Simulation summary

[HSE06] amorphous Hf2Si2O5N2, Pt on Si's site, mean over sites (remark: this method missed its lab check in oxides; a learned potential made the glass): vertical level above valence band (charge -1 to -2) = 3.16 eV, vertical level below conduction band (charge -1 to -2) = 1.23 eV, vertical level above valence band (charge -2 to -1) = 1.22 eV, vertical level below conduction band (charge -2 to -1) = 3.17 eV, vertical level above valence band (charge -3 to -2) = 1.64 eV, vertical level below conduction band (charge -3 to -2) = 2.75 eV
[r²SCAN+rVV10] TbYPt6 (space group Fm-3m): energy of formation = -1.1 eV/atom
[r2SCAN] amorphous SiO2/largely crystalline HfO2 with an oxide layer of Tl (remark: a learned potential made the glass): threshold shift = -1.111 V, added thickness = 2.678 Å, energy per cation from its crystalline oxide = -0.694 eV
[r2SCAN] LaRhSbO6 (space group P312): effective density of valence states at 300 K = 9.6e+19 per cm³, distance to the next valence band of its spin = 0.19 eV, distance to the valence top of the other spin = 0.24 eV
[r2SCAN] Hf4InSn (space group Cmmm): states at Fermi level with spin-orbit coupling = 0.74 per eV per atom
[r²SCAN+rVV10] cubic ZnGa2O4(110)/cubic Cu3NbSe4(110): work of separation = 1.16 J/m², shortest distance across = 1.99 Å, interface dipole = 0.47 eV
[HSE06] chalcopyrite GaAlP2, Co_Ga: transition level above valence band (0/-1) = 0.37 eV, transition level below conduction band (0/-1) = 1.92 eV
[r²SCAN+rVV10] TaN(10-10) [P-6m2]/tetragonal Ta4N5(100): work of separation = 1.93 J/m², shortest distance across = 2.06 Å, contact potential = 1.81 eV